Calculated properties

r²SCAN run on LaPN2 in C2/c finished: elastic constant (C11) = 183 GPa, elastic constant (C12) = 46.0 GPa, elastic constant (C13) = 83.9 GPa, elastic constant (C22) = 147 GPa, elastic constant (C23) = 43.7 GPa, elastic constant (C33) = 127 GPa
r²SCAN run on Ta₂MnCoIr₂Zn₂ in P-4m2, #115 finished: calculated band gap = 0.00 eV
r2SCAN and r2SCAN+rVV10 run on ZrP₂Se₆ in R3, #146 (remark: signs depend on the cell's orientation) finished: Pockels coefficient (r22) = -2.43 pm/V, Pockels coefficient (r33) = -0.36 pm/V, Pockels coefficient (r41) = 0.35 pm/V, Pockels coefficient (r11) = -0.19 pm/V, Pockels coefficient (r51) = 0.11 pm/V, Pockels coefficient (r13) = 0.10 pm/V
r²SCAN run on BaMgH₄ in Cmcm, #63, (1 0 0) surface, top layer BaMgH₄, then BaMgH₄ finished: empty surface states below conduction bottom = 0.28 eV, tensile surface stress averaged over directions = 0.4 N/m
r2SCAN with spin–orbit coupling run on Ca₃V₂O₈ in C2/m, #12, electron transport finished: Seebeck coefficient at 300 K (doping 1e+18 per cm³) = -665 μV/K, Seebeck coefficient at 300 K (doping 1e+19 per cm³) = -467 μV/K, Seebeck coefficient at 300 K (doping 1e+20 per cm³) = -274 μV/K, Seebeck coefficient at 300 K (doping 1e+21 per cm³) = -112 μV/K
r²SCAN run on NaHg in Cmcm finished: states at the Fermi level = 0.35 per eV per atom
LDA run on K₂CaH₃F in Immm, #71 finished: energy of formation = -1.14 eV/atom
r2SCAN+rVV10 with HSE06 band edges run on Mg₂In₂Se₅ in P-3m1, #164, Li substituting for Mg (Li_Mg), in the growth that favours it most finished: formation energy with Fermi level in mid gap = 0.80 eV